Calculated properties

Within r²SCAN, Al3Fe4Ti (#123) is found to have a volume scaling exponent of the magnetic moment of 3.55 and an incompressibility K of 145 GPa.
GaIn2F5 (#123) was studied in r²SCAN, where its energy above hull (E_hull) equals 77 meV atom⁻¹, its crystal binding energy relative to isolated atoms equals 3.82 eV atom⁻¹ and its ρ_calc equals 4.41 g/cc.
Within r²SCAN, Bi2Ba5O10 (#9) (remark: signs depend on the cell's orientation) is found to have a linear electrooptic coefficient r42 (electronic only) of 1.59 pm/V, a linear electrooptic coefficient r51 (electronic only) of -1.38 pm/V, a linear electrooptic coefficient r53 (electronic only) of 0.80 pm/V, a linear electrooptic coefficient r31 (electronic only) of 0.74 pm/V, a linear electrooptic coefficient r11 (electronic only) of -1.88 pm/V and a linear electrooptic coefficient r62 (electronic only) of -0.38 pm/V.
Within the study of a defect (r²SCAN, against HSE06's band edges), interstitial F in Ga7AlO12 (P-1) is found to have an E_f(defect) at EF = (EV + EC)/2 for the most favorable chemical potentials of 3.05 eV and an interstitial formation energy at mid-gap (elemental reference) of 0.09 eV.
Within r²SCAN, AuPt2Mg3La3 (#189) is found to have an E_form of -0.88 eV atom⁻¹.
Within r²SCAN+rVV10, ScCuSrTeSe2 (#63) is found to have a me* along a of 0.40 m_0, an electron effective mass along [001] of 1.6 m_0 and an electron m* (∥ b) of 2.1 m_0.
Within HSE06+BSE, BI3 (#176) (6 GPa) is found to have a binding energy Eb of the lowest-energy direct exciton of 0.414 eV.
C12H11ClN4O2Pd (C2/m) was studied in r²SCAN+rVV10, where its zz component of the O electric-field-gradient tensor in its principal axis system equals 20.9 ×10²¹ V/m², its O quadrupolar asymmetry parameter ηQ equals 0.08, its absolute value of eQV_zz/h at the oxygen nucleus equals 12.9 MHz, its highest nuclear quadrupole resonance frequency of oxygen equals 3.87 MHz, its zz component of the Cl electric-field-gradient tensor in its principal axis system equals 1.63 ×10²¹ V/m² and its Cl quadrupolar asymmetry parameter ηQ equals 0.17.
MoWBiNaO8 (#82) was studied in r²SCAN shifted to the HSE06 gap + spin-orbit coupling, where its refractive index at 589 nm (E ⊥ c) equals 2.36 and its refractive index along the c axis at 589 nm equals 2.22.
Within r²SCAN, PdNiSr6 (#163) is found to have a K0 of 18 GPa.
Within r²SCAN, Y4As2PS (P2/m) is found to have a ρλ figure of merit along the worst transport axis of 26.4 ×10⁻¹⁶ Ω m².
NaCdIrCl6 (P-31c) was studied in r²SCAN+rVV10, where its calculated energy gap equals 2.51 eV.
åkermanite-type CuSr2Si2O7 was studied in r²SCAN, where its per cent change in a-axis length for a unit-cell volume change of 1 per cent equals 0.27 and its linear strain along c (%) per 1% increase in volume equals 0.46.
C10H16N2S4 (#2) was studied in r²SCAN+rVV10, where its 45 component of the elastic stiffness tensor in Voigt notation equals 0.5 GPa, its 46 component of the elastic stiffness tensor in Voigt notation equals -0.9 GPa and its 56 component of the elastic stiffness tensor in Voigt notation equals 1.0 GPa.
A vacant Ba site (VBa) in TaYBa2O6 (#87) was studied in r²SCAN with HSE06 band edges (remark: further charges may be stable), where its unpaired-spin count for q = +2 equals 0.00, its unpaired-spin count for q = -1 equals 1 and its unpaired-spin count for q = -2 equals 0.00.
Within r²SCAN+U, Mn5Li5O12 (#12) is found to have an AFM–PM transition temperature TN of 48 K, a mean-field estimate of the ordering temperature of 157 K, a Weiss temperature θW of 11 K and a magnon bandwidth of 37 meV.